Computed values

When BeBr2·H2O (Cmc21) is calculated with r2SCAN+rVV10, the conduction-band effective mass is 0.40 m_0.